Pb2YSbO6 (C2/m) was studied in LDA, where its unit-cell volume (Z = 2) equals 281.4 Å³ and its volume per atom equals 14.07 Å³. HgCd2Mg2Se5 (P3m1) was studied in PET-OMat-S (machine-learned potential), where its unit-cell volume equals 578.1 Å³ and its number of formula units Z equals 2. LiPd2Mn (Fm-3m) was studied in MACE-MPA-0 (machine-learned potential), where its unit-cell volume equals 229.8 Å³ and its number of formula units Z equals 4. Within r²SCAN, PbTlK (Imma) is found to have a unit-cell volume of 413.5 Å³ and a number of formula units Z of 4. B2SeS (P-1) was studied in HSE06, where its unit-cell volume (24 atoms) equals 427.0 Å³. Within HSEsol, NaYSn2Se4 (C2/m) is found to have a unit-cell volume (16 atoms) of 429.9 Å³. Within GGA-PBEsol, In4Sc3Lu (I4/mmm) is found to have a unit-cell volume (Z = 2) of 354.6 Å³. Sn2Mg5K (R-3m) was studied in r²SCAN, where its unit-cell volume (hexagonal axes, 24 atoms) equals 660.2 Å³.